DFT results

When glassy Al-Si-La-O-N (cation ratio Al:Si:La = 55:30:15, N/(N+O) = 0.26) is calculated with r2SCAN+rVV10 (remark: a learned potential made the glass; this method failed its lab check; its conductivities tend to be low), the diffuson thermal conductivity (Allen-Feldman) at room temperature is 0.973 W/m-K and the thermal diffusivity D at room temperature is 0.451 mm²/s. When glassy Si0.46B0.3P0.24Ox is calculated with r2SCAN+rVV10 (remark: a learned potential made the glass; this method failed its lab check; its conductivities tend to be low), the diffuson thermal conductivity (Allen-Feldman) at room temperature is 0.752 W/m-K and the thermal diffusivity D at room temperature is 0.442 mm²/s. We ran r2SCAN+rVV10 on glassy HfLaOx (Hf:La = 93:7) (remark: a learned potential made the glass; this method failed its lab check; its conductivities tend to be low) and found that its diffuson thermal conductivity (Allen-Feldman) at room temperature is 0.850 W/m-K and its thermal diffusivity D at room temperature is 0.339 mm²/s. When amorphous Hf53Zr47 oxide is calculated with r2SCAN+rVV10 (remark: a learned potential made the glass; this method failed its lab check; its conductivities tend to be low), the diffuson thermal conductivity (Allen-Feldman) at room temperature is 0.897 W/m-K and the thermal diffusivity D at room temperature is 0.352 mm²/s. When glassy Sn0.46In0.24Ge0.22Al0.08Ox is calculated with r2SCAN+rVV10 (remark: a learned potential made the glass; this method failed its lab check; its conductivities tend to be low), the diffuson thermal conductivity (Allen-Feldman) at room temperature is 0.733 W/m-K and the thermal diffusivity D at room temperature is 0.306 mm²/s. When amorphous Hf54Sr46 oxide is calculated with r2SCAN+rVV10 (remark: a learned potential made the glass; this method failed its lab check; its conductivities tend to be low), the diffuson thermal conductivity (Allen-Feldman) at room temperature is 0.659 W/m-K and the thermal diffusivity D at room temperature is 0.305 mm²/s. When glassy Si-Al-O-N (cation ratio Si:Al = 55:45, N/(N+O) = 0.38) is calculated with r2SCAN+rVV10 (remark: a learned potential made the glass; this method failed its lab check; its conductivities tend to be low), the diffuson thermal conductivity (Allen-Feldman) at room temperature is 1.26 W/m-K and the thermal diffusivity D at room temperature is 0.584 mm²/s. When glassy indium tin oxide (In0.62Sn0.38O1.69) is calculated with r2SCAN+rVV10 (remark: a learned potential made the glass; this method failed its lab check; its conductivities tend to be low), the diffuson thermal conductivity (Allen-Feldman) at room temperature is 0.812 W/m-K and the thermal diffusivity D at room temperature is 0.328 mm²/s. We ran r2SCAN+rVV10 on amorphous Hf55Si34Al11 oxide (remark: a learned potential made the glass; this method failed its lab check; its conductivities tend to be low) and found that its diffuson thermal conductivity (Allen-Feldman) at room temperature is 0.648 W/m-K and its thermal diffusivity D at room temperature is 0.291 mm²/s. When glassy Al0.47Hf0.2Zr0.19Si0.14Ox is calculated with r2SCAN+rVV10 (remark: a learned potential made the glass; this method failed its lab check; its conductivities tend to be low), the diffuson thermal conductivity (Allen-Feldman) at room temperature is 0.929 W/m-K and the thermal diffusivity D at room temperature is 0.383 mm²/s. We ran r2SCAN+rVV10 on glassy Si–Te (11 at.% Si and 89 at.% Te) (remark: a learned potential made the glass; this method failed its lab check; its conductivities tend to be low) and found that its diffuson thermal conductivity (Allen-Feldman) at room temperature is 0.128 W/m-K and its thermal diffusivity D at room temperature is 0.117 mm²/s. We ran r2SCAN+rVV10 on glassy YZrSiOx (Y:Zr:Si = 76:17:7) (remark: a learned potential made the glass; this method failed its lab check; its conductivities tend to be low) and found that its diffuson thermal conductivity (Allen-Feldman) at room temperature is 0.917 W/m-K and its thermal diffusivity D at room temperature is 0.390 mm²/s. When glassy Hf-Lu-O-N (cation ratio Hf:Lu = 83:17, N/(N+O) = 0.5) is calculated with r2SCAN+rVV10 (remark: a learned potential made the glass; this method failed its lab check; its conductivities tend to be low), the diffuson thermal conductivity (Allen-Feldman) at room temperature is 0.810 W/m-K and the thermal diffusivity D at room temperature is 0.332 mm²/s. When glassy Ta0.74Ge0.17Ti0.09Ox is calculated with r2SCAN+rVV10 (remark: a learned potential made the glass; this method failed its lab check; its conductivities tend to be low), the diffuson thermal conductivity (Allen-Feldman) at room temperature is 0.659 W/m-K and the thermal diffusivity D at room temperature is 0.303 mm²/s. When glassy Si-Y-O-N (cation ratio Si:Y = 72:28, N/(N+O) = 0.48) is calculated with r2SCAN+rVV10 (remark: a learned potential made the glass; this method failed its lab check; its conductivities tend to be low), the diffuson thermal conductivity (Allen-Feldman) at room temperature is 0.879 W/m-K and the thermal diffusivity D at room temperature is 0.423 mm²/s. When glassy Si-Zr-O-N (cation ratio Si:Zr = 94:6, N/(N+O) = 0.28) is calculated with r2SCAN+rVV10 (remark: a learned potential made the glass; this method failed its lab check; its conductivities tend to be low), the diffuson thermal conductivity (Allen-Feldman) at room temperature is 0.940 W/m-K and the thermal diffusivity D at room temperature is 0.512 mm²/s.